Computed values

crystal  space group  system  functional  remark  result
NaLiPo  No. 62  -  HSE06  -  calculated direct band gap 1.95 eV; calculated band gap including spin-orbit coupling 1.19 eV; calculated spin-orbit-corrected direct band-gap energy 1.19 eV
BiZr2Se6  C2/m  -  r2SCAN+rVV10  -  g(E_F) 0.29 per eV per atom
BaRh2  Fd-3m  -  r²SCAN  -  spontaneous magnetization 0.10 T; spin polarization at E_F -34 %
K6Co2O5  No. 136  (111)-oriented surface, top layer K2O, then K, from the bulk band edges  HSE06  -  valence band maximum below the vacuum level 2.42 eV
Ti4Ta2Nb5  P-1  (01-2) surface  r²SCAN  -  specific surface energy 2.25 J/m²
MgZnSe2  No. 8  Li atom occupying a Zn lattice site, position 2a, x/a = 0.75, y/b = 0, z/c = 0.25  r2SCAN+rVV10 with HSE06 band edges  further charges may be stable  unpaired electron count at charge 0 1; unpaired electron count at charge -1 0.00
YV2Ga2  No. 139  external pressure of 15 GPa  r²SCAN  -  length of lattice vector a 3.674 Å; unit-cell edge length c 11.67 Å; density ρ 6.964 g/cm3; average nearest-neighbor distance ⟨d_NN⟩ 2.547 Å; minimum first-shell coordination distance d_min of Ga 2.430 Å; distance from gallium to the furthest atom in its first coordination sphere 2.504 Å
CrV3O9  No. 15  (100)-oriented surface, top layer half a plane of Cr, then O  r2SCAN+U  -  change in distance of the outermost Cr atoms from the slab midplane on relaxation -0.73 Å